| Crystal | Symmetry | Method | Remark | Result |
|---|---|---|---|---|
| ordered Hf0.5Zr0.5Se0.5Te1.5 | Cm | HSE06+D3(BJ) | - | volume of the unit cell 325.5 Å³; number of atoms in the cell 12 |
| EuMn2As2 | P-3m1 | PET-OMat-S (machine-learned potential) | not the ground state | unit cell volume (5 atoms) 95.23 Å³ |
| AgHTe | P21/m | DFT-PBEsol | - | cell volume 116.3 Å³; number of formula units Z 2 |
| NbNiSn | F-43m | DFT (LDA) | - | volume of the unit cell (Z = 4) 205.3 Å³ |
| ZrAuGa | F-43m | PET-OMAD-S (machine-learned potential) | - | cell volume (Z = 4) 241.1 Å³; volume per atom 20.09 Å³ |
| cubic SrWO3 | - | DFT-PBEsol | - | cell volume V 62.25 Å³; number of atoms in the cell 5 |
| Ca4Ni3C5 | C2/m | DFT-PBE | - | volume of the conventional unit cell (24 atoms) 378.7 Å³; volume per atom 15.78 Å³ |
| BaTi2O5 | Pnma | DFT-PBEsol | - | unit cell volume 433.1 Å³; number of formula units Z 4 |
| Ti4AgAl5 | P4/mmm | DFT (r2SCAN) | - | unit cell volume (10 atoms) 160.9 Å³; volume per atom 16.09 Å³ |
| Ti4Ni3 | P6/mmm | DFT (r2SCAN) | - | unit cell volume 94.95 Å³; number of formula units Z 1 |
| C12H10Cd2N16 | P-1 | r2SCAN+rVV10 | - | unit cell volume (Z = 1) 444.8 Å³; volume per atom 11.12 Å³ |
| Hf3SnO8 | P-4m2 | MACE-MPA-0 (machine-learned potential) | - | cell volume V 136.2 Å³; number of atoms in the cell 12 |
| Ir2S3 | Pbcn | r2SCANh | - | volume of the unit cell (20 atoms) 313.4 Å³; volume per atom 15.67 Å³ |
| Pb2TeS | R-3m | DFT-PBEsol | - | unit-cell volume (hexagonal axes) 351.8 Å³; number of formula units Z 3 |
| LaAuAl3Ga3 | P4mm | DFT-PBEsol | - | volume of the unit cell (Z = 1) 157.0 Å³ |
| rock-salt KBr | Fm-3m | DFT (LDA) | - | unit cell volume (8 atoms) 260.1 Å³ |
| ZrHf2Se | Cmcm | DFT (r2SCAN) | - | volume of the conventional unit cell 323.9 Å³; number of formula units Z 4; volume per atom 20.24 Å³ |
| Mo2IrCu | Fmmm | DFT-PBEsol | - | unit cell volume (Z = 4) 223.5 Å³ |
| NiIrSi | Pnma | DFT-PBEsol | - | unit cell volume (Z = 4) 145.0 Å³ |
| LiLuO2 | I41/amd | HSEsol | - | cell volume (Z = 4) 186.7 Å³ |
| CaSb2S4 | R-3m | DFT (r2SCAN) | - | volume of the unit cell (hexagonal axes, Z = 3) 524.6 Å³; volume per atom 24.98 Å³ |
| TaMoN | P4/nmm | r2SCAN+rVV10 | - | cell volume V (Z = 2) 73.50 Å³ |
| Cd2HgSe3 | P3m1 | Stillinger-Weber (force field) | - | unit cell volume 334.0 Å³; number of atoms in the cell 12 |
| CuNi2CrO6 | R3 | r2SCAN+U | - | volume of the unit cell (hexagonal axes, 30 atoms) 281.4 Å³; volume per atom 9.380 Å³ |